First-principles data

1. monoclinic Ga₂AlCrS₆ in C2/c, at 600 K: r2SCAN 50% thermal conductivity accumulation frequency 51 cm⁻¹, 90% thermal conductivity accumulation frequency 104 cm⁻¹
2. Zr5Ir3 in P63/mcm, Au substituting for Ir, 16.7% Au: r2SCAN+SOC near-Fermi-level density of states (DOS, window half-width ≈ 0.4 eV) 0.845 states/eV per atom
3. tetragonal BaPd₂Sb₂ in I4/mmm, +2.4% uniaxial strain along [100]: PET-MAD-S 1.6 (machine-learned potential) volume per atom 25.1 Å^3/atom
4. YGe in Pnma: r2SCAN C44 50.8 GPa, C55 59.1 GPa, C66 88.8 GPa
5. trigonal RbScVCl₆ in P3̄1c: r2SCAN+U+rVV10 convex hull distance ΔE_hull 23 meV/atom, density ρ 2.51 g/cm³
6. rhombohedral LaCu₂Ga in R3̄m: PBEsol E_form -0.32 eV/atom
7. hexagonal Y₂OSeF₂ in P6₃/m: r2SCAN convex hull distance ΔE_hull 0.0 meV/atom, cohesive energy 6.29 eV/atom, density ρ 5.39 g/cm³
8. Sr2FeCuO6 in R-3, on the lattice of Sr2FeAuO6: rev-vdW-DF2 near-Fermi-level density of states (DOS, window half-width ≈ 0.2 eV) 0.613 states/eV per atom, degree of spin polarisation around E_F -40.98 %, maximum local spin moment 2.409 μB
9. monoclinic Rb₂KTlI₄ in P2/m: r2SCAN+rVV10 mean net atomic charge of Rb from Bader analysis 0.82 e, mean net atomic charge of K from Bader analysis 0.83 e, mean net atomic charge of Tl from Bader analysis 0.60 e, mean net atomic charge of I from Bader analysis -0.77 e
10. trigonal BaGeTeO₆ in P3̄1c, mobile electrons: HSE06 + spin-orbit coupling Seebeck coefficient (1e+18 cm⁻³ doping, 300 K) -398 μV K⁻¹, Seebeck coefficient (1e+19 cm⁻³ doping, 300 K) -208 μV K⁻¹, Seebeck coefficient (1e+20 cm⁻³ doping, 300 K) -70 μV K⁻¹
11. Y2RuPdAl4 in Amm2: r2SCAN (remark: metallic, and in good metals electrons carry most of the heat) bulk-to-shear modulus ratio 2.23, P-wave velocity V_P 5.19 km/s, S-wave velocity V_S 2.75 km/s, average speed of sound 3.07 km/s, Θ_D 343 K, κ_min 0.83 W m-1 K-1
12. hexagonal Ba₃CoSb₂O₉ in P6₃/mmc, (0001) facet, terminated by a half-occupied layer of Co, with BaO₃ beneath: r2SCAN+U magnetization integrated within the sphere around each topmost Co atom 2.36 μB
13. monoclinic RbHBrCl in Cm: r2SCAN+rVV10 hole eff. mass (27° from [101]) 1.6 m_e, hole effective mass along the b axis 3.0 m_e, hole eff. mass (18° from [101̄]) 13 m_e
14. monoclinic Ca₆IrZn₂ in P2₁/c: r2SCAN DOS(E_F) 0.64 per eV per atom
15. cubic LaCu₇O₁₂ in Im3̄: HSE06 calculated bandgap 1.78 eV
16. YScTi2Fe6Al2 in Pm: r2SCAN modulus of rigidity 63 GPa, E 159 GPa
17. cubic Mg₁₃Al₁₄ in Im3̄m, (211) facet, terminated by MgAl (out of MgAl₃), with Al, Mg₂Al₂, 2 Al (out of MgAl₃) and 2 Mg beneath: r2SCAN surface energy σ 0.73 J/m²
18. cubic SrPd₄Ge₁₂ in Im3̄: r2SCAN mean net atomic charge of Sr from Bader analysis 1.42 e, mean net atomic charge of Pd from Bader analysis -0.64 e, mean net atomic charge of Ge from Bader analysis 0.09 e
19. rhombohedral PdNi₃ in R3̄m, (101̄0) facet, 5.9 Å film: SOGGA near-Fermi-level density of states (DOS, window half-width ≈ 0.2 eV) 1.728 states/eV per atom, degree of spin polarisation around E_F -74.80 %, maximum local spin moment 0.827 μB
20. Nb2C in Pnma: r2SCAN average on-site IFC (Nb) 271 N/m, average on-site IFC (C) 256 N/m
21. orthorhombic CmBr₃ in Cmcm: HSE06 calculated bandgap 3.90 eV
22. tetragonal Mg₂RhPd in P4/mmm: r2SCAN ε_2 at 3 eV excluding the intraband (Drude) term 8.6, ε_2 at 5 eV excluding the intraband (Drude) term 4.9
23. rhombohedral Y₈CSe₄S₃ in R3̄m: r2SCAN K_0 90 GPa
24. CuMg2V2O8 in P21/c: r2SCAN root-mean-square displacement of Cu along one axis at 0 K 0.041 Å, root-mean-square displacement of Mg along one axis at 0 K 0.052 Å, root-mean-square displacement of V along one axis at 0 K 0.037 Å, root-mean-square displacement of O along one axis at 0 K 0.056 Å
25. hexagonal chromium titanium aluminium carbide (TiCr₂AlC₂) in P6₃/mmc, +3.38% shear strain between [11-20] and [0001]: HSE06 magnetic moment per atom 0.73 μB/atom
26. a-PTaO₅ on a 4H-SiC substrate: r2SCAN with hybrid band edges (remark: a learned potential made the glass; this method failed a lab check: barrier for electrons) barrier height for electrons going from 4H-SiC to PTaO₅ 1.47 eV
27. hexagonal scandium monotelluride (ScTe) in P6₃/mmc: r2SCAN+rVV10 spin polarization of the current (negative for minority spin) 0.00 %, square root of the Fermi-surface average of v_F² 2.94 10⁵ m/s, ħω_p (minimum over directions) 1.77 eV, electron mean free path–resistivity product λρ_0 30.5 10⁻¹⁶ Ω m², (ρλ)_min (best transport axis) 26.7 10⁻¹⁶ Ω m², product of bulk resistivity and mean free path along the least favourable axis 42.6 10⁻¹⁶ Ω m²
28. monoclinic BaGaB₄O₈(OH)·H₂O in C2/c: r2SCAN convex hull distance ΔE_hull 1 meV/atom, cohesive energy 5.73 eV/atom, density ρ 3.34 g/cm³
29. Ti2S3Te in P3m1, at 6 GPa: HSE12s near-Fermi-level density of states (DOS, window half-width ≈ 0.2 eV) 0.244 states/eV per atom
30. Ti4Ru5Sn in P4/mmm: r2SCAN ε_2 at 3 eV excluding the intraband (Drude) term 29, ε_2 at 5 eV excluding the intraband (Drude) term 14
31. monoclinic TmPaSe₄ in C2/m: r2SCAN+rVV10 hole eff. mass (7° from ab-plane normal) 0.41 m_e, hole effective mass along the b axis 0.67 m_e, hole band mass in a direction inclined at 7° to [100] 2.2 m_e
32. La5Ru2 in C2/c: r2SCAN Drude plasma energy 2.0 eV, rms electron speed at E_F 0.22 ×10⁶ m/s, logarithmic average phonon frequency ω_log 7.3 meV, α²F(ω)/ω-weighted RMS phonon energy 8.5 meV, Eliashberg function moment 2∫ω α²F(ω) dω 63 meV², median phonon energy weighted by α²F(ω)/ω 7.4 meV